| crystal | space group | case | functional | remark | result |
|---|---|---|---|---|---|
| MgScZr₂ | #25 | - | PBEsol | - | bulk modulus K 66 GPa |
| Cs₂AgVBr₆ | #225 | - | r2SCAN+U+rVV10 | - | V/N 31.0 Å³/atom |
| Au₂Ga₂Te₃Se | #5 | - | PET-OMat-S (machine-learned potential) | - | formation enthalpy -0.26 eV per atom |
| Ca3In2Si3O12 | Ia-3d | Sn on In's site | r2SCAN with HSE06 band edges | - | no. of unpaired electrons for defect charge +1 0.00; no. of unpaired electrons for defect charge 0 1; no. of unpaired electrons for defect charge -1 0.00 |
| filled β-Mn-type Mo₃Pd₂N(100) surface | - | top layer a half layer of MoN, then Pd | r2SCAN | - | surface relaxation Δz of the outer Mo atoms (relative to the slab center, outward positive) -0.29 Å; surface relaxation Δz of the outer N atoms (relative to the slab center, outward positive) -0.41 Å |
| TeF₄ | #19 | - | r2SCAN+rVV10 | - | mass-specific isochoric heat capacity at 298 K 0.511 J/(g K) |
| Cu6Hg3As4S12 | R3 | Co on As's site, site 9b at 0.17 0.12 0.99 | r2SCAN with HSE06 band edges | - | zero-phonon line for electron capture in charge state 0 0.71 eV; Franck–Condon shift for electron capture at charge 0 0.13 eV; vertical emission energy for radiative electron capture by the 0 state 0.58 eV; spectral width of the emission at T = 300 K (e⁻ capture, initial q = 0) 0.20 eV |
| palmierite-type Ba₃V₂O₈ | - | - | r2SCAN | - | thermal pressure coefficient along the a axis at 300 K 3.7 MPa/K; compressive thermal stress along b per unit temperature rise in a fixed cell at 300 K 3.7 MPa/K; c-axis thermal pressure coefficient at 300 K 2.7 MPa/K |
| Sc2WO6 | P321 | - | r2SCAN | - | lattice vibrational free energy at 50 K 71 meV per atom; lattice vibrational free energy at 100 K 69 meV per atom; lattice vibrational free energy at 200 K 62 meV per atom; lattice vibrational free energy at 298 K 47 meV per atom; lattice vibrational free energy at 600 K -33 meV per atom; lattice vibrational free energy at 1000 K -195 meV per atom |
| In₂O₃ | #60 | +1.5% axial strain in the [010] direction | PBEsol | doubtful | static dielectric constant 14.9 |
| Zr₂NiP | #11 | - | r2SCAN | - | Zr 4d PDOS at E_F (states/eV/Zr atom) 0.79; Ni 3d PDOS at E_F (states/eV/Ni atom) 0.46; P 3p PDOS at E_F (states/eV/P atom) 0.074 |
| 2H-BaMnO₃ | #194 | - | r2SCAN+U | - | calculated minimum direct band gap 2.75 eV |
| Mg2Si2P3As | C2 | - | r2SCAN | - | speed of sound (shear waves, polycrystal) 3.729 km/s; Debye temperature Θ_D from the average sound velocity 446.3 K |
| TaNbVN3 | Amm2 | - | PBEsol | - | V/N 9.9 Å³/atom |
| Cs3SbO4 | Pnma | - | r2SCAN+rVV10 | - | elastic constant C11 44.0 GPa; elastic constant C12 23.3 GPa; elastic constant C13 25.7 GPa; elastic constant C22 48.3 GPa; elastic constant C23 22.6 GPa; elastic constant C33 46.9 GPa |
| V₄Mo₂O₁₃ | #1 | - | r2SCAN+U | - | average Bader charge of V 2.08 e; average Bader charge of Mo 2.78 e; average Bader charge of O -1.07 e |
| La₂MgZrO₆ | #14 | - | r2SCAN | - | vibrational frequency with the highest IR intensity 155 1/cm; infrared intensity I_IR of the strongest IR-active phonon 886 km/mol; sum of IR intensities 9835 km/mol; maximum polar LO phonon wavenumber 647 1/cm |
| Hf₂ZrTiSe₈ | #10 | free-standing 2D crystal, 2 ML | rVV10 | - | energy of cleavage 0.42 J/m^2 |
| MnRh3Zn2 | Cmmm | - | r2SCAN | - | elastic constant C11 330 GPa; elastic constant C12 87.3 GPa; elastic constant C13 152 GPa; elastic constant C22 326 GPa; elastic constant C23 150 GPa; elastic constant C33 266 GPa |
| Cs₃TaTe₂S₂ | #62 | - | r2SCAN+rVV10 | - | V/N 40.7 Å³/atom |
| ScGe | Immm | - | r2SCAN | - | formation enthalpy -0.78 eV per atom |
| NbCo4Ga3 | Im-3m | - | r2SCAN | - | bulk modulus K 171 GPa |
| CuAu₃Zn₄ | #166 | - | r2SCAN | - | real relative permittivity (n² − k²) at 633 nm -11; imaginary part of the dielectric function at 633 nm 6.7 |
| Se₀.₄₈Te₀.₃₉Sb₀.₁₃ glass | - | - | r2SCAN+rVV10 | a learned potential made the glass; its conductivities tend to be high | minimum thermal conductivity at 300 K (Cahill-Pohl model) 0.24 W/m·K; κ_min (Cahill-Pohl, high-T limit) 0.24 W/m·K; longitudinal acoustic velocity 2.16 km/s; shear sound velocity 1.16 km/s |